Simulation summary

[AMSET without the carriers' screening of phonons (r²SCAN's bands fitted to HSE06's, with spin-orbit coupling)] CuPt-ordered GaAlAs₂: AMSET hole drift mobility at T = 600 K = 87 cm²/Vs, AMSET power factor S²σ at optimal hole doping at 600 K = 30.7 μW/(cm K²), p-type Seebeck coefficient S (10¹⁹ cm⁻³, 600 K, AMSET) = 375 uV/K, peak p-type ZT at 600 K with an assumed lattice thermal conductivity = 0.98, AMSET-calculated p-type mobility at 600 K along the axis with the second-highest mobility = 93 cm²/Vs, Fröhlich scattering rate for holes in the pristine material at 600 K = 35.0 per ps